First-principles data

According to r2SCAN, Zr6AuIn [Pm-3] has a shear elastic modulus of 58.8 GPa, an elastic modulus of 150 GPa, a ν of 0.28, a density of 8.28 g/cc, a K of 112 GPa and an A_U of 0.34.
According to r²SCAN+U+rVV10, CaVO2 [R-3m] has a shear elastic modulus of 100 GPa and an elastic modulus of 246 GPa.
According to r²SCAN+rVV10, HgBiAs [R3m] has a shear elastic modulus of 10 GPa and an elastic modulus of 27 GPa.
At the r²SCAN+U level, Ca3Ti2O6 [C2/m] shows a shear elastic modulus of 73 GPa and an elastic modulus of 181 GPa.